Formula & Space group & Functional & Result \\
\hline
monoclinic Cs$_{3}$Pu(PO$_{4}$)$_{2}$ & C2/m & DFT-r2SCAN & Pu-projected spin moment magnitude from a calculation with spin-orbit coupling 4.28 Bohr magnetons; net spin magnetic moment including spin–orbit interaction 4.86 μB per formula unit \\
trigonal AcCoIO$_{6}$ & P312 & DFT-r2SCAN & Co-projected spin moment magnitude from a calculation with spin-orbit coupling 2.57 Bohr magnetons \\
hexagonal Co$_{4}$NiPt & P6/mmm & DFT-r2SCAN & Co-projected spin moment magnitude from a calculation with spin-orbit coupling 2.08 Bohr magnetons; Ni-projected spin moment magnitude from a calculation with spin-orbit coupling 0.82 Bohr magnetons; Pt-projected spin moment magnitude from a calculation with spin-orbit coupling 0.37 Bohr magnetons; net spin magnetic moment including spin–orbit interaction 9.01 μB per formula unit \\
tetragonal YFe$_{4}$Sn$_{6}$ & I$\bar{4}$2m & DFT-r2SCAN & Fe-projected spin moment magnitude from a calculation with spin-orbit coupling 2.51 Bohr magnetons; net spin magnetic moment including spin–orbit interaction 9.08 μB per formula unit \\
orthorhombic NpMoC$_{2}$ & Pnma & DFT-r2SCAN & Np-projected spin moment magnitude from a calculation with spin-orbit coupling 2.29 Bohr magnetons \\
rhombohedral MgNpCl$_{6}$ & R$\bar{3}$ & r2SCAN+rVV10 & Np-projected spin moment magnitude from a calculation with spin-orbit coupling 2.72 Bohr magnetons; net spin magnetic moment including spin–orbit interaction 2.87 μB per formula unit \\
CoAgSn4 & C2/c & DFT-r2SCAN & Co-projected spin moment magnitude from a calculation with spin-orbit coupling 0.84 Bohr magnetons; net spin magnetic moment including spin–orbit interaction 0.85 μB per formula unit \\
Sr2FeSnO6 & #225 & r2SCAN+U & Fe-projected spin moment magnitude from a calculation with spin-orbit coupling 3.57 Bohr magnetons; net spin magnetic moment including spin–orbit interaction 4.00 μB per formula unit \\